DFT results

When KTlBr₄ (space group Pnna, orthorhombic) is calculated with phonons at Γ and the response to a field (r²SCAN+rVV10), the zero-frequency dielectric constant ε(0) given to AMSET is 7.0 and the effective polar phonon energy is 12 meV. We ran phonons at Γ and the response to a field (r²SCAN+rVV10) on KGaSb₄ (space group Pnma, orthorhombic) and found that its zero-frequency dielectric constant ε(0) given to AMSET is 13.7 and its effective polar phonon energy is 16 meV. When CaAg₂GeTe₄ (space group I4̄2m, tetragonal) (temperature: 900, bands: hse06, carriers: holes, doping: 19) is calculated with phonons at Γ and the response to a field (r²SCAN), the zero-frequency dielectric constant ε(0) given to AMSET is 10.9 and the effective polar phonon energy is 19 meV. We ran phonons at Γ and the response to a field (r²SCAN) on wurtzite-stannite Cu₂ZnSnS₄ (temperature: 600, bands: hse06, carriers: holes, doping: 19) and found that its zero-frequency dielectric constant ε(0) given to AMSET is 11.1 and its effective polar phonon energy is 35 meV. When InSe₂ (space group C2/m, monoclinic) is calculated with phonons at Γ and the response to a field (r²SCAN+rVV10), the zero-frequency dielectric constant ε(0) given to AMSET is 14.2 and the effective polar phonon energy is 23 meV. When CuAu-I InAlAs₂ is calculated with phonons at Γ and the response to a field (r²SCAN+rVV10), the zero-frequency dielectric constant ε(0) given to AMSET is 12.2 and the effective polar phonon energy is 33 meV.